DFT results

Crystal; Symmetry; Case; Functional; Remark; Result
F7HfY; P21, #4; conduction electrons; HSE06 with spin–orbit coupling; -; "highest power factor normalised by the relaxation time at 300 K 7.9 ×10¹⁰ W/(m K² s); highest power factor normalised by the relaxation time at 600 K 14 ×10¹⁰ W/(m K² s); highest power factor normalised by the relaxation time at 900 K 15 ×10¹⁰ W/(m K² s)"
In2S; P31m, #157; positive charge carriers (holes); HSE06 with spin–orbit coupling; -; "highest power factor normalised by the relaxation time at 300 K 14 ×10¹⁰ W/(m K² s); highest power factor normalised by the relaxation time at 600 K 34 ×10¹⁰ W/(m K² s); highest power factor normalised by the relaxation time at 900 K 55 ×10¹⁰ W/(m K² s)"
ScWN3; R3c; electrons; r2SCAN with spin–orbit coupling; -; "highest power factor normalised by the relaxation time at 300 K 12 ×10¹⁰ W/(m K² s); highest power factor normalised by the relaxation time at 600 K 36 ×10¹⁰ W/(m K² s); highest power factor normalised by the relaxation time at 900 K 66 ×10¹⁰ W/(m K² s)"
Li2O; Fm-3m, #225; conduction electrons; r2SCAN with spin–orbit coupling; -; "highest power factor normalised by the relaxation time at 300 K 9.6 ×10¹⁰ W/(m K² s); highest power factor normalised by the relaxation time at 600 K 27 ×10¹⁰ W/(m K² s); highest power factor normalised by the relaxation time at 900 K 50 ×10¹⁰ W/(m K² s)"
SrBiO3; C2/c; holes; HSE06 with spin–orbit coupling; -; "highest power factor normalised by the relaxation time at 300 K 30 ×10¹⁰ W/(m K² s); highest power factor normalised by the relaxation time at 600 K 46 ×10¹⁰ W/(m K² s); highest power factor normalised by the relaxation time at 900 K 55 ×10¹⁰ W/(m K² s)"
AgMgO4V; Pnma, #62; positive charge carriers (holes); HSE06 with spin–orbit coupling; -; "highest power factor normalised by the relaxation time at 300 K 24 ×10¹⁰ W/(m K² s); highest power factor normalised by the relaxation time at 600 K 36 ×10¹⁰ W/(m K² s); highest power factor normalised by the relaxation time at 900 K 41 ×10¹⁰ W/(m K² s)"
CuGeAsS; R3m; electrons; HSE06 with spin–orbit coupling; -; maximum power factor per unit relaxation time (PF/τ) for Seebeck magnitudes ≥ 100 μV/K at 300 K 9.3 ×10¹⁰ W/(m K² s)
Sr3ZnO4; Cmmm; holes; HSE06 with spin–orbit coupling; -; "highest power factor normalised by the relaxation time at 300 K 28 ×10¹⁰ W/(m K² s); highest power factor normalised by the relaxation time at 600 K 55 ×10¹⁰ W/(m K² s); highest power factor normalised by the relaxation time at 900 K 66 ×10¹⁰ W/(m K² s)"
Ag2Se4SnSr; I222, #23; conduction electrons; HSE06 with spin–orbit coupling; -; "maximum power factor per unit relaxation time (PF/τ) for Seebeck magnitudes ≥ 100 μV/K at 300 K 2.2 ×10¹⁰ W/(m K² s); maximum power factor per unit relaxation time (PF/τ) for Seebeck magnitudes ≥ 100 μV/K at 600 K 6.1 ×10¹⁰ W/(m K² s); maximum power factor per unit relaxation time (PF/τ) for Seebeck magnitudes ≥ 100 μV/K at 900 K 20 ×10¹⁰ W/(m K² s)"
AlHO4Sr3; I4/mcm, #140; conduction electrons; r2SCAN with spin–orbit coupling; -; "highest power factor normalised by the relaxation time at 300 K 27 ×10¹⁰ W/(m K² s); highest power factor normalised by the relaxation time at 600 K 57 ×10¹⁰ W/(m K² s); highest power factor normalised by the relaxation time at 900 K 72 ×10¹⁰ W/(m K² s)"
Ba6PtS5; C2/m, #12; conduction electrons; HSE06 with spin–orbit coupling; -; "highest power factor normalised by the relaxation time at 300 K 14 ×10¹⁰ W/(m K² s); highest power factor normalised by the relaxation time at 600 K 14 ×10¹⁰ W/(m K² s); highest power factor normalised by the relaxation time at 900 K 14 ×10¹⁰ W/(m K² s)"
WC-type NTa; -; conduction electrons; r2SCAN with spin–orbit coupling; The undoped crystal's own electrons and holes change the coefficient by 10 μV/K or more up to 10²⁰ per cm³ at 300 K, up to 10²⁰ at 600 K and up to 10²¹ at 900 K, and the second set's often at heavier doping and lower temperature too. Those values, of which some even have their sign reversed, hang on the overlap, and on giving electrons and holes the same relaxation time. r2SCAN can close a real gap. HSE06 gives these bands no gap; "highest power factor normalised by the relaxation time at 300 K 5.6 ×10¹⁰ W/(m K² s); highest power factor normalised by the relaxation time at 600 K 15 ×10¹⁰ W/(m K² s); highest power factor normalised by the relaxation time at 900 K 25 ×10¹⁰ W/(m K² s)"
Ba4Nb2O12Te; R3m, #160; conduction electrons; HSE06 with spin–orbit coupling; -; "highest power factor normalised by the relaxation time at 300 K 22 ×10¹⁰ W/(m K² s); highest power factor normalised by the relaxation time at 600 K 35 ×10¹⁰ W/(m K² s); highest power factor normalised by the relaxation time at 900 K 42 ×10¹⁰ W/(m K² s)"
AsCuGa2Se2; I-4m2, #119; conduction electrons; HSE06 with spin–orbit coupling; -; "highest power factor normalised by the relaxation time at 300 K 1.2 ×10¹⁰ W/(m K² s); highest power factor normalised by the relaxation time at 600 K 4.3 ×10¹⁰ W/(m K² s); highest power factor normalised by the relaxation time at 900 K 15 ×10¹⁰ W/(m K² s)"
CaAgGaF6; P-31c; electrons; HSE06 with spin–orbit coupling; -; "highest power factor normalised by the relaxation time at 300 K 3.0 ×10¹⁰ W/(m K² s); highest power factor normalised by the relaxation time at 600 K 8.8 ×10¹⁰ W/(m K² s)"
AsCdPSi; I212121, #24; positive charge carriers (holes); r2SCAN with spin–orbit coupling; -; "highest power factor normalised by the relaxation time at 300 K 20 ×10¹⁰ W/(m K² s); highest power factor normalised by the relaxation time at 600 K 49 ×10¹⁰ W/(m K² s); highest power factor normalised by the relaxation time at 900 K 67 ×10¹⁰ W/(m K² s)"
Rb2S2; P-62m, #189; conduction electrons; HSE06 with spin–orbit coupling; -; "highest power factor normalised by the relaxation time at 300 K 6.8 ×10¹⁰ W/(m K² s); highest power factor normalised by the relaxation time at 600 K 26 ×10¹⁰ W/(m K² s); highest power factor normalised by the relaxation time at 900 K 49 ×10¹⁰ W/(m K² s)"
Ba3Hf2O9Ti; P-3m1, #164; conduction electrons; HSE06 with spin–orbit coupling; -; maximum power factor per unit relaxation time (PF/τ) for Seebeck magnitudes ≥ 100 μV/K at 300 K 20 ×10¹⁰ W/(m K² s)
Cu4Na2S3; C2/m, #12; positive charge carriers (holes); r2SCAN with spin–orbit coupling; The undoped crystal's own electrons and holes change the coefficient by 10 μV/K or more up to 10¹⁹ per cm³ at 300 K, up to 10²⁰ at 600 K and up to 10²⁰ at 900 K, and the second set's often at heavier doping and lower temperature too. Those values hang on the gap, and on giving electrons and holes the same relaxation time. r2SCAN usually makes a gap too narrow. HSE06 gives these bands a gap of 0.78 eV; "highest power factor normalised by the relaxation time at 300 K 8.9 ×10¹⁰ W/(m K² s); highest power factor normalised by the relaxation time at 600 K 19 ×10¹⁰ W/(m K² s); highest power factor normalised by the relaxation time at 900 K 26 ×10¹⁰ W/(m K² s)"
Ba4N4Zr; P-1, #2; conduction electrons; HSE06 with spin–orbit coupling; -; "highest power factor normalised by the relaxation time at 300 K 8.2 ×10¹⁰ W/(m K² s); highest power factor normalised by the relaxation time at 600 K 17 ×10¹⁰ W/(m K² s); highest power factor normalised by the relaxation time at 900 K 23 ×10¹⁰ W/(m K² s)"
F12Sb2Sr; P-1, #2; conduction electrons; HSE06 with spin–orbit coupling; -; "highest power factor normalised by the relaxation time at 300 K 3.5 ×10¹⁰ W/(m K² s); highest power factor normalised by the relaxation time at 600 K 9.5 ×10¹⁰ W/(m K² s); highest power factor normalised by the relaxation time at 900 K 16 ×10¹⁰ W/(m K² s)"
BaCuFTe; P4/nmm, #129; positive charge carriers (holes); HSE06 with spin–orbit coupling; -; "maximum power factor per unit relaxation time (PF/τ) for Seebeck magnitudes ≥ 100 μV/K at 600 K 11 ×10¹⁰ W/(m K² s); maximum power factor per unit relaxation time (PF/τ) for Seebeck magnitudes ≥ 100 μV/K at 900 K 23 ×10¹⁰ W/(m K² s)"
Ag2Se4SiSr; I222, #23; conduction electrons; r2SCAN with spin–orbit coupling; The undoped crystal's own electrons and holes change the coefficient by 10 μV/K or more up to 10¹⁸ per cm³ at 900 K, and the second set's often at heavier doping and lower temperature too. Those values hang on the gap, and on giving electrons and holes the same relaxation time. r2SCAN usually makes a gap too narrow. HSE06 gives these bands a gap of 0.97 eV; "maximum power factor per unit relaxation time (PF/τ) for Seebeck magnitudes ≥ 100 μV/K at 300 K 2.1 ×10¹⁰ W/(m K² s); maximum power factor per unit relaxation time (PF/τ) for Seebeck magnitudes ≥ 100 μV/K at 600 K 6.0 ×10¹⁰ W/(m K² s); maximum power factor per unit relaxation time (PF/τ) for Seebeck magnitudes ≥ 100 μV/K at 900 K 19 ×10¹⁰ W/(m K² s)"
GeO5Y2; Pnma, #62; positive charge carriers (holes); r2SCAN with spin–orbit coupling; -; "highest power factor normalised by the relaxation time at 300 K 25 ×10¹⁰ W/(m K² s); highest power factor normalised by the relaxation time at 600 K 32 ×10¹⁰ W/(m K² s); highest power factor normalised by the relaxation time at 900 K 33 ×10¹⁰ W/(m K² s)"